- WIn₂CuO₄ (P2₁/c): r2SCAN meta-GGA formation energy -1.4 eV per atom
- AuTa2Se6 (C2/m): r2SCAN+rVV10 (remark: metallic, and in good metals electrons carry most of the heat) bulk over shear modulus 1.98, longitudinal sound speed 2.83 km/s, transverse sound speed 1.56 km/s, mean sound speed 1.74 km/s, Debye temperature 182 K, minimum lattice thermal conductivity 0.41 W/(m K)
- SnTiRu₂ (P4/mmm): r2SCAN meta-GGA sunlight absorbed by an opaque piece 46 %, daylight through a 10 nm film 15 %, width of hyperbolic range 0.00 eV, mean interband ε2 from 800 to 2500 nm 24
- GaIn₂Ag₄Ca (R3̄m): r2SCAN meta-GGA reflectance (450 nm) 74 %, reflectance (550 nm) 70 %, reflectance (633 nm) 70 %, reflectance (650 nm) 71 %
- GaIrHfMg (F4̄3m): r2SCAN meta-GGA mean Bader basin volume (Mg) 5.2 Å³, mean Bader basin volume (Hf) 13.8 Å³, mean Bader basin volume (Ir) 28.5 Å³, mean Bader basin volume (Ga) 19.2 Å³
- PtMn (P4/mmm), single aluminum impurity atom: r2SCAN meta-GGA (remark: it replaces Mn) heat of solution at saturation 0.33 eV, change of volume -0.1 Å³ per solute atom
- TaCdBa₂O₆ (Fm3̄m): r2SCAN+D3 shear modulus 62 GPa, Young's modulus 160 GPa
- double perovskite MoNiSr₂O₆ (I4/m), neutral Ni vacancy (VNi), nickel chemical potential at its upper limit: r2SCAN+U formation energy 4.4 eV
- non-crystalline Si₀.₉₅Ca₀.₀₅O₀.₇₄N₀.₈: r2SCAN+rVV10 (remark: a learned potential made the glass; this method failed its lab check; its conductivities tend to be low) Allen-Feldman thermal conductivity (100 K) 0.445 W/(m K), Allen-Feldman thermal conductivity (150 K) 0.696 W/(m K), Allen-Feldman thermal conductivity (200 K) 0.888 W/(m K), Allen-Feldman thermal conductivity (250 K) 1.03 W/(m K), Allen-Feldman thermal conductivity (400 K) 1.29 W/(m K), Allen-Feldman thermal conductivity (500 K) 1.39 W/(m K)
- film of crystalline CdTi on amorphous HfO₂, with 2 O/nm² at the interface: r2SCAN meta-GGA (remark: a learned potential made the glass) work function of the parted electrode 4.125 eV, unrelaxed work of separation 3.398 J/m²
- kyanite (Al2SiO5) (P-1), O vacancy, site 2i at 0.44 0.72 0.94: DD-RSH-CAM (remark: further charges may be stable) emission width at 300 K (electron capture at charge +1) 0.96 eV
- CuSeCl (Cmce): r2SCAN+rVV10 formation energy -0.4 eV per atom
- NdGa₃B₄O₁₂ (R32), Co atom occupying a Ga lattice site (CoGa), under the most favorable growth conditions for the defect: r2SCAN with HSE06 band edges formation energy with Fermi level at valence band top (charge +1) -0.57 eV, formation energy with Fermi level at valence band top (charge 0) 0.63 eV, formation energy with Fermi level at valence band top (charge -1) 3.69 eV, formation energy with Fermi level at valence band top (charge -2) 9.54 eV
- Sb₂S₃ (C2/m), Cl atom occupying a S lattice site (ClS), 4i site at (0.43, 0, 0.66), under the growth conditions most favorable for the defect: r2SCAN+rVV10 with HSE06 band edges (remark: further charges may be stable) formation energy with Fermi level at valence band top (charge +1) -0.44 eV
- (011̄1) Zr₂ON₂ surface (P3̄m1): r2SCAN meta-GGA surface ionization energy 6.1 eV
- monoclinic HfO₂ (P2₁/c), Lu-Nb pair (LuHf–NbHf): HSE06 hybrid DFT (remark: shallow levels aren't counted) highest stable charge 1 e, lowest stable charge -2 e